Calculated properties

rMGGAC run on rhombohedral NaSr2O6I (R-3) (remark: doubtful) finished: hole conductivity effective mass (directional harmonic mean) = 2.723 m_0
r2SCAN run on Zr3InS (Cmcm) finished: ⟨V_Bader⟩(Zr) = 18.3 Å3, ⟨V_Bader⟩(In) = 29.9 Å3, ⟨V_Bader⟩(S) = 21.0 Å3
r2SCAN run on Ca2MgNi16 (R3m) finished: mean atomic volume = 13 Å³/atom
r2SCAN run on hexagonal LaPt3Al2 (P6/mmm), (10-10) facet, half a layer of LaPt termination above Al finished: outward displacement of the outermost La atoms relative to the slab centre = 0.07 Å, outward displacement of the outermost Pt atoms relative to the slab centre = -0.04 Å